Calculated properties

[r²SCAN] SrLaNi2Ge4 in Amm2: nearest neighbours (Ni–Ge) = 2.35 Å, nearest neighbours (La–Ge) = 3.19 Å, nearest neighbours (Sr–Ge) = 3.22 Å